* La2MgZn2 [Cmmm]: DFT-r2SCAN volume of the unit cell 263.8 Å³, number of formula units Z 2